[r2SCAN meta-GGA] TaNiIrZn [I-4m2]: colour CIELAB (L*) = 80, colour CIELAB (a*) = -3, colour CIELAB (b*) = 1, colour CIELAB (C*) = 3
[r2SCAN's bands fitted to HSE06's (with spin-orbit coupling)] Zn2GeS4 [I-4], temperature: 300, bands: hse06, carriers: electrons, doping: 19: band gap of the bands used, in HSE06 with spin-orbit coupling = 3.08 eV
[HSE06 hybrid DFT] melt-quenched amorphous silicon-oxygen (33.3 at.% Si and 66.7 at.% O), electrons trapped by the film itself, mean across sites (remark: this method missed its lab check; a learned potential made the glass; HSE06 spreads holes too much in silica; only 2 of 6 sites gave a value): vertical level above valence band (charge -1 to -2) = 8.76 eV, vertical level below conduction band (charge -1 to -2) = -1.26 eV
[r2SCAN+rVV10] Pmn21 Cu2HgSiSe4(110) on R-3m RbHoSe2(10-11): work of separation = 0.435 J/m², shortest distance across = 2.39 Å, interface dipole = 1.19 eV